Compound; Symmetry; Method; Magnetic moment [μB/atom]
NaCuCO3; Ibca; r²SCAN+rVV10; 0.0